DFT results

Task: estimate the DFT-r2SCAN result for TlSbS2O8 (space group P-3).
Answer: mean electron effective mass 1.90 m_e

Q: What does DFT-PBEsol give for LuAcS3 (space group Cmcm)?
A: The mean electron effective mass is 0.46 m_e.

Q: What does r2SCAN+U+rVV10 give for RbCrH2F6 (space group C2/c)?
A: The mean electron effective mass is 27.00 m_e.

Task: estimate the TM result for SnGeSe2S2 (space group P1) (remark: doubtful).
Answer: mean electron effective mass 0.69 m_e

Task: estimate the r2SCAN+rVV10 result for KLiOsBr6 (space group P-31c).
Answer: mean electron effective mass 8.40 m_e